DFT results

| formula | symmetry | method | remark | result |
|---|---|---|---|---|
| CuNi₂AuIn₂ | No. 65 | PET-OMAD-S (machine-learned potential) | - | unit-cell volume (Z = 2) 200.9 Å³; volume per atom 16.74 Å³ |
| TiCuAl₂ | No. 44 | PET-OMat-S (machine-learned potential) | - | unit-cell volume 121.1 Å³; number of formula units Z 2 |
| InGa₂P₃ | No. 156 | PET-OMAD-S (machine-learned potential) | - | unit-cell volume 131.1 Å³; number of formula units Z 1 |
| Zr₃Co | No. 62 | DFT-PBEsol | - | unit-cell volume 309.3 Å³; number of formula units Z 4 |
| Ti6CoSb2 | P-62m | DFT-r2SCAN | - | unit-cell volume 156.3 Å³; number of formula units Z 1; volume per atom 17.37 Å³ |
| (NO2)2(S3O10) | Cc | r2SCAN+rVV10 | - | unit-cell volume 995.6 Å³; number of atoms in the cell 76 |
| YInSb₂O₈ | No. 3 | DFT-r2SCAN | - | unit-cell volume (Z = 1) 149.9 Å³ |
| Li₁₂Ca₂La₂Te₃ | No. 129 | DFT-PBEsol | - | unit-cell volume 964.8 Å³; number of formula units Z 2; volume per atom 25.39 Å³ |
| B2 PdAl | Pm-3m | optB88-vdW | - | unit-cell volume (Z = 1) 29.02 Å³ |
| Ba₂SnTaO₆ | No. 123 | DFT-PBE | - | unit-cell volume (10 atoms) 149.7 Å³ |
| NaNi₂In₃O₇ | No. 166 | r2SCAN+U | - | unit-cell volume (hexagonal axes, Z = 3) 552.2 Å³; volume per atom 14.16 Å³ |
| Bi2RuFeO6 | P4/mmm | DFT-r2SCAN | - | unit-cell volume 121.6 Å³; number of atoms in the cell 10 |
| iron tetrachloride (FeCl₄) | No. 121 | rVV10 | - | unit-cell volume 253.7 Å³; number of atoms in the cell 10 |
| iron (Fe) | No. 225 | DFT-PBE | doubtful | unit-cell volume 40.91 Å³; number of atoms in the cell 4 |
| NaAlAsH | No. 186 | PBE0 | - | unit-cell volume (Z = 2) 149.7 Å³ |
| iron monoboride (FeB) | No. 62 | PET-OMat-S (machine-learned potential) | - | unit-cell volume 63.76 Å³; number of formula units Z 4 |